First-principles data

Calculations on Sc4Os3Ru3Co2 (space group R-3m) (1 + 1 superlattice) with hybrid DFT (HSE06) yield a calculated energy band gap of 0.00 eV.
With HSEsol, we obtain for YIrGe2 (space group Cmcm) a calculated energy band gap of 0.00 eV.
Calculations on Ga₄Se₃S (space group Cm) (50% unlike-species pairs, Cm ordering) with HSE06+D3 yield a calculated energy band gap of 2.08 eV.
With DFT (r2SCAN), we obtain for La₃FeGe (space group P4mm) a calculated energy band gap of 0.00 eV.